Computed values

LiAgS [No. 67] by r²SCAN → EFG tensor eigenvalue V_zz for S -6.94 ×10²¹ V/m², EFG asymmetry parameter η at the S site 0.57, modulus of the sulfur nuclear quadrupole coupling e²Qq/h 11.6 MHz, S NQR frequency ν_NQR (highest line) 6.13 MHz
Sr2CaO3 [No. 70] by r²SCAN → EFG tensor eigenvalue V_zz for Ca 0.55 ×10²¹ V/m², EFG asymmetry parameter η at the Ca site 0.06, modulus of the calcium nuclear quadrupole coupling e²Qq/h 0.546 MHz, Ca NQR frequency ν_NQR (highest line) 0.117 MHz
Y4RhSe2S [P2/m] by r²SCAN → EFG tensor eigenvalue V_zz for Rh -8.80 ×10²¹ V/m², EFG asymmetry parameter η at the Rh site 0.24, EFG tensor eigenvalue V_zz for S -1.27 ×10²¹ V/m², EFG asymmetry parameter η at the S site 0.50, modulus of the sulfur nuclear quadrupole coupling e²Qq/h 2.14 MHz, S NQR frequency ν_NQR (highest line) 1.11 MHz
La2IrAgC [P4/mmm] by r²SCAN → EFG tensor eigenvalue V_zz for La -26.9 ×10²¹ V/m², EFG asymmetry parameter η at the La site 0.34, modulus of the lanthanum nuclear quadrupole coupling e²Qq/h 134 MHz, La NQR frequency ν_NQR (highest line) 28.4 MHz, EFG tensor eigenvalue V_zz for Ag -4.14 ×10²¹ V/m², EFG asymmetry parameter η at the Ag site 0.00
BaPrMn2O5 [No. 123] by r²SCAN+U → EFG tensor eigenvalue V_zz for Ba 8.67 ×10²¹ V/m², EFG asymmetry parameter η at the Ba site 0.00, modulus of the barium nuclear quadrupole coupling e²Qq/h 49.5 MHz, Ba NQR frequency ν_NQR (highest line) 24.7 MHz, EFG tensor eigenvalue V_zz for Mn -0.03 ×10²¹ V/m²
Mg2PtAl6 [No. 164] by r²SCAN → EFG tensor eigenvalue V_zz for Mg 0.66 ×10²¹ V/m², EFG asymmetry parameter η at the Mg site 0.00, modulus of the magnesium nuclear quadrupole coupling e²Qq/h 3.16 MHz, Mg NQR frequency ν_NQR (highest line) 0.948 MHz, EFG tensor eigenvalue V_zz for Al 1.12 ×10²¹ V/m², EFG asymmetry parameter η at the Al site 0.57
Y2Ni3PdGa4 [No. 115] by r²SCAN → EFG tensor eigenvalue V_zz for Y 3.84 ×10²¹ V/m², EFG asymmetry parameter η at the Y site 0.06, EFG tensor eigenvalue V_zz for Pd 0.33 ×10²¹ V/m², EFG asymmetry parameter η at the Pd site 0.00, modulus of the palladium nuclear quadrupole coupling e²Qq/h 5.23 MHz, Pd NQR frequency ν_NQR (highest line) 1.57 MHz
Sr2NiCuGa2 [No. 72] by r²SCAN → EFG tensor eigenvalue V_zz for Sr 0.68 ×10²¹ V/m², EFG asymmetry parameter η at the Sr site 0.47, modulus of the strontium nuclear quadrupole coupling e²Qq/h 5.00 MHz, Sr NQR frequency ν_NQR (highest line) 0.818 MHz, EFG tensor eigenvalue V_zz for Ni 0.78 ×10²¹ V/m², EFG asymmetry parameter η at the Ni site 0.11
TlBiZnCl6 [No. 163] by r²SCAN+rVV10 → EFG tensor eigenvalue V_zz for Tl -2.32 ×10²¹ V/m², EFG asymmetry parameter η at the Tl site 0.00, EFG tensor eigenvalue V_zz for Bi 3.32 ×10²¹ V/m², EFG asymmetry parameter η at the Bi site 0.00, modulus of the bismuth nuclear quadrupole coupling e²Qq/h 33.9 MHz, Bi NQR frequency ν_NQR (highest line) 5.65 MHz
Ca2AgCoF8 [Cmmm] by r²SCAN+U → EFG tensor eigenvalue V_zz for Co 14.0 ×10²¹ V/m², EFG asymmetry parameter η at the Co site 0.76, modulus of the cobalt nuclear quadrupole coupling e²Qq/h 142 MHz, Co NQR frequency ν_NQR (highest line) 28.6 MHz
C16H20N10O4S2Zn [No. 2] by r²SCAN+rVV10 → EFG tensor eigenvalue V_zz for Zn 3.08 ×10²¹ V/m², EFG asymmetry parameter η at the Zn site 0.67, modulus of the zinc nuclear quadrupole coupling e²Qq/h 9.10 MHz, Zn NQR frequency ν_NQR (highest line) 2.54 MHz, EFG tensor eigenvalue V_zz for S 21.5 ×10²¹ V/m², EFG asymmetry parameter η at the S site 0.06
C8H8OS2 [P-1] by r²SCAN+rVV10 → EFG tensor eigenvalue V_zz for O -10.9 ×10²¹ V/m², EFG asymmetry parameter η at the O site 0.40, modulus of the oxygen nuclear quadrupole coupling e²Qq/h 6.74 MHz, O NQR frequency ν_NQR (highest line) 1.96 MHz